YIrIn4Ga [P4/mmm] by r2SCAN → unscreened plasma energy of free electrons 4.89 eV, least unscreened plasma energy over polarisations 4.16 eV, lowest plasmon 12.79 eV, plasmonic quality −ε1/ε2 at 633 nm 0.05, sunlight absorbed by an opaque piece 38 %, daylight through a 10 nm film 20 %
intermetallic CaNi₄Zn [P6̄m2, hexagonal] by r2SCAN → unscreened plasma energy of free electrons 3.33 eV, least unscreened plasma energy over polarisations 3.05 eV, lowest plasmon 7.41 eV, plasmonic quality −ε1/ε2 at 633 nm 0.48, sunlight absorbed by an opaque piece 37 %, daylight through a 10 nm film 26 %
MgTiPd2Ga2 [P-3m1] by r2SCAN → unscreened plasma energy of free electrons 4.73 eV, least unscreened plasma energy over polarisations 4.47 eV, lowest plasmon 13.42 eV, plasmonic quality −ε1/ε2 at 633 nm 0.11, sunlight absorbed by an opaque piece 44 %, daylight through a 10 nm film 29 %
BaAg4Al4 [P42/nmc] by r2SCAN → unscreened plasma energy of free electrons 4.17 eV, least unscreened plasma energy over polarisations 3.17 eV, lowest plasmon 10.32 eV, plasmonic quality −ε1/ε2 at 633 nm 0.18, sunlight absorbed by an opaque piece 36 %, daylight through a 10 nm film 20 %